First-principles data

monoclinic Cr₂FePd₈ (C2/m); r2SCAN meta-GGA; distance between the nearest chromium and palladium atoms 2.68 Å; distance between the nearest iron and palladium atoms 2.68 Å; Pd–Pd nearest-neighbor distance 2.72 Å
monoclinic Ag₃MnCl₇ (Cm); r²SCAN+U+rVV10; distance between the nearest manganese and chlorine atoms 2.30 Å; distance between the nearest silver and chlorine atoms 2.48 Å
trigonal GdTmAg₂O₄ (P3̄m1); r2SCAN meta-GGA; distance between the nearest silver and oxygen atoms 2.06 Å; distance between the nearest thulium and oxygen atoms 2.25 Å; distance between the nearest gadolinium and oxygen atoms 2.30 Å
orthorhombic La₃Pt₂Ag₂Ge₄ (Immm); r2SCAN meta-GGA; distance between the nearest platinum and germanium atoms 2.47 Å; distance between the nearest silver and germanium atoms 2.67 Å; distance between the nearest lanthanum and platinum atoms 3.24 Å; distance between the nearest lanthanum and germanium atoms 3.27 Å